Formula; Space group; Functional; Remark; Result
Sc-Ru-In compound Sc3Ru4In; Im-3m, cubic; DFT (r2SCAN); the magnetic order is undecided; magnetic moment 0.81 μB per formula unit
AuNbSbTe4; Cmcm, orthorhombic; r²SCAN+rVV10; -; total spin moment 0.00 μB per formula unit
Ca2Ni3Be; R-3m; DFT (r2SCAN); -; net moment per formula unit 0.00 μB
Pt-Cd compound Pt5Cd3; Pmmm, orthorhombic; DFT (r2SCAN); -; net moment 0.00 μB/formula unit
zirconium tungsten oxide (ZrW2O8); C2/c, monoclinic; vdW-DF3-opt2; -; magnetic moment 0.00 μB/formula unit
iron boride (FeB); Cmcm, orthorhombic; DFT (r2SCAN); -; magnetic moment 1.9 μB/formula unit
β-SrCN2; -; DFT (r2SCAN); -; magnetic moment 0.00 μB per formula unit
niobium molybdenum boride (NbMo4B5); I4_1/a, tetragonal; DFT (r2SCAN); -; magnetic moment per formula unit 0.00 μB
lanthanum ruthenium aluminum oxide (La2RuAlO6); P4/mmm, tetragonal; HSEsol; another spin order may be lower; magnetic moment per formula unit 1.00 μB
K-Au-Cd compound KAuCd2; R3m, rhombohedral; vdW-DF3-opt2; -; magnetic moment per formula unit 0.00 μB
hexagonal Co2P; -; DFT (PBE); -; total magnetic moment 1.07 μB per formula unit
Bi7Si8BO28; C2, monoclinic; r²SCANh; -; net magnetisation 0.00 μB per formula unit